compound & symmetry & method & result \\
\hline
LaMoAsO & P4/nmm & r2SCAN meta-GGA & energy above hull 0.0 meV/atom; cohesive energy 5.79 eV/atom; states at Fermi level 0.33 per eV per atom; unenhanced Sommerfeld coefficient 3.16 mJ/(mol K²); density 7.20 g/cm³ \\
HfTi4Ru & C2/m & r2SCAN meta-GGA & energy above hull 17 meV/atom; cohesive energy 5.51 eV/atom; states at Fermi level 0.80 per eV per atom; unenhanced Sommerfeld coefficient 11.40 mJ/(mol K²); density 7.65 g/cm³; formation energy with spin-orbit coupling -0.282 eV/atom \\